r2SCAN meta-GGA run on La₂Y₂Ag in I4/mmm, No. 139 finished: imaginary part of the dielectric constant due to interband transitions at 0.5 eV = 45, imaginary part of the dielectric constant due to interband transitions at 0.75 eV = 34, imaginary part of the dielectric constant due to interband transitions at 1 eV = 31, imaginary part of the dielectric constant due to interband transitions at 1.25 eV = 31, imaginary part of the dielectric constant due to interband transitions at 1.5 eV = 29, imaginary part of the dielectric constant due to interband transitions at 2 eV = 19
r2SCAN meta-GGA run on CrBON in Pmc2₁, No. 26, at T = 300 K finished: κ_lat (a axis) = 40 W m⁻¹ K⁻¹, lattice thermal conductivity κl in the b direction = 17 W m⁻¹ K⁻¹, LTC along the c-axis = 16 W m⁻¹ K⁻¹
HSE06 with spin–orbit coupling run on Mg₄SnGe in R-3m, No. 166, n-type conduction finished: maximum PF/τ at 300 K = 18 ×10¹⁰ W/(m K² s), maximum PF/τ at 600 K = 63 ×10¹⁰ W/(m K² s), maximum PF/τ at 900 K = 120 ×10¹⁰ W/(m K² s)
r2SCAN+rVV10 run on LiYBr₄ in P2/m, No. 10 finished: electron effective mass me* along the b direction = 0.46 m_0, effective mass of electrons at an angle of 2° to [101] = 1.4 m_0, conduction-band effective mass along the [10−1] axis = 20 m_0
r2SCAN+U run on Ni3PtO6 in P21/c finished: heat of formation = -0.86 eV/atom
r2SCAN meta-GGA run on BaCuP₂ in Cmcm, No. 63 finished: orbital-resolved DOS at EF for Ba 5d (eV⁻¹ per Ba atom) = 0.10, orbital-resolved DOS at EF for Cu 3d (eV⁻¹ per Cu atom) = 0.15, orbital-resolved DOS at EF for P 3p (eV⁻¹ per P atom) = 0.35
r2SCAN meta-GGA run on La3Zn9Ga2 in Immm (remark: metallic, and in good metals electrons carry most of the heat) finished: Pugh's ductility index (B/G) = 2.32, P-wave velocity VP = 3.98 km s⁻¹, transverse sound velocity = 2.08 km s⁻¹, mean sound speed = 2.33 km s⁻¹, Debye temperature TD = 257 K, theoretical minimum κL = 0.62 W m⁻¹ K⁻¹
r2SCAN with HSE06 band edges run on orthorhombic Ba₂SiO₄ in Pnma, No. 62, substitutional F on the O site (F_O), Wyckoff position 4c at (0.19, 0.25, 0.43) finished: PL band width W(300 K) for hole capture by the -1 state = 0.76 eV